First-principles data

We ran LAK on Ni3FeMn2 (Pmmm, No. 47) (remark: another spin order may be lower) and found that its net magnetic moment is 12.57 μB/formula unit. We ran DFT-HSE06 on Co4Mn2SiGe (P4/mmm, No. 123) and found that its net magnetic moment is 10.25 μB/formula unit. When Bi2CaTeSe3 (C2/m, No. 12) is calculated with DFT-r2SCAN, the net magnetic moment is 0.00 μB/formula unit. When IrRb4SbCl12 (P4/mmm, No. 123) is calculated with r²SCAN+rVV10, the net magnetic moment is 0.21 μB/formula unit. When Pd14MnCr (P4/mmm, No. 123) is calculated with DFT-r2SCAN, the net magnetic moment is 3.77 μB/formula unit. We ran DFT-r2SCAN on In2ThLa5 (P4/mmm, No. 123) and found that its net magnetic moment is 0.00 μB/formula unit. When AlMg4SbTe4 (P3m1, No. 156) is calculated with DFT-r2SCAN, the net magnetic moment is 0.00 μB/formula unit. We ran r²SCANh on Sr4Mg4HgCo3P8O32 (P1, No. 1) (remark: the magnetic order is undecided) and found that its net magnetic moment is 3.00 μB/formula unit. When sulvanite-type VCu3Se4 is calculated with DFT-r2SCAN, the net magnetic moment is 0.00 μB/formula unit. When OsNiPbO6 (P312, No. 149) is calculated with r²SCAN+U, the net magnetic moment is 2.01 μB/formula unit. We ran PBE+U on VBaF5 (Pmma, No. 51) (remark: another spin order may be lower) and found that its net magnetic moment is 2.00 μB/formula unit. We ran DFT-r2SCAN on CuNaF3 (C2/c, No. 15) and found that its net magnetic moment is 0.00 μB/formula unit. When W2Ta9B8 (Immm, No. 71) is calculated with DFT-PBE, the net magnetic moment is 0.00 μB/formula unit. When Ni2CoSc3 (P4/mmm, No. 123) is calculated with TASK, the net magnetic moment is 0.95 μB/formula unit. We ran r²SCAN+rVV10 on VSbO4 (P21/m, No. 11) and found that its net magnetic moment is 0.00 μB/formula unit. When ReSi (P213, No. 198) is calculated with DFT-PBEsol, the net magnetic moment is 0.00 μB/formula unit.